{"compound": "tetragonal BaMn2Si2", "space_group": "I4/mmm", "method": "r2SCAN+rVV10", "volume of the unit cell [Å³]": 204.5, "number of formula units Z": 2, "volume per atom [Å³]": 20.45}
{"compound": "triclinic Fe7V3O16", "space_group": "P1", "method": "r2SCAN+U", "volume of the unit cell (26 atoms) [Å³]": 278.7}
{"compound": "tetragonal LuPt2Ni", "space_group": "P4/mmm", "method": "r2SCAN", "volume of the unit cell [Å³]": 63.07, "number of atoms in the cell": 4}
{"compound": "cubic ReFeRhGe", "space_group": "F-43m", "method": "MACE-MPA-0 (machine-learned potential)", "volume of the unit cell (16 atoms) [Å³]": 222.2}
{"compound": "CaHgGe", "space_group": "P4/nmm", "method": "SG4", "volume of the unit cell (6 atoms) [Å³]": 140.2}
{"compound": "tetragonal Ti2PdCu2", "space_group": "P4/nmm", "method": "r2SCAN", "volume of the unit cell [Å³]": 141.8, "number of formula units Z": 2}
{"compound": "monoclinic CoNi2GeSi2", "space_group": "Pm", "method": "LAK", "volume of the unit cell (12 atoms) [Å³]": 144.5, "volume per atom [Å³]": 12.04}
{"compound": "AgAl2SbSe2", "space_group": "I-4m2", "method": "r2SCAN+rVV10", "volume of the unit cell (12 atoms) [Å³]": 312.1, "volume per atom [Å³]": 26.01}
{"compound": "Cu4InGe", "space_group": "F-43m", "method": "r2SCAN", "volume of the unit cell [Å³]": 340.6, "number of formula units Z": 4}
{"compound": "orthorhombic Nd3B2N4", "space_group": "Immm", "method": "PBEsol", "volume of the unit cell [Å³]": 236.2, "number of atoms in the cell": 18, "volume per atom [Å³]": 13.12}
{"compound": "orthorhombic Cs2Sn2Cl3Br3", "space_group": "Pmm2", "method": "PBEsol", "volume of the unit cell [Å³]": 359.5, "number of atoms in the cell": 10}
{"compound": "tetragonal TaNbCo2Si2", "space_group": "P-4m2", "method": "SevenNet-0 (machine-learned potential)", "volume of the unit cell [Å³]": 89.62, "number of atoms in the cell": 6, "volume per atom [Å³]": 14.94}
{"compound": "orthorhombic Cd5STe4", "space_group": "Imm2", "method": "HSE12s", "volume of the unit cell [Å³]": 661.7, "number of atoms in the cell": 20, "volume per atom [Å³]": 33.09}
{"compound": "trigonal KYFeCl6", "space_group": "P312", "method": "PBEsol", "volume of the unit cell [Å³]": 256.4, "number of formula units Z": 1, "volume per atom [Å³]": 28.49}
{"compound": "Sr2ZnTe2F2", "space_group": "P-4m2", "method": "TM", "volume of the unit cell [Å³]": 164.3, "number of atoms in the cell": 7}
{"compound": "tetragonal Mo2RuAg", "space_group": "P4mm", "method": "PET-OMAD-S (machine-learned potential)", "volume of the unit cell (Z = 1) [Å³]": 61.17, "volume per atom [Å³]": 15.29}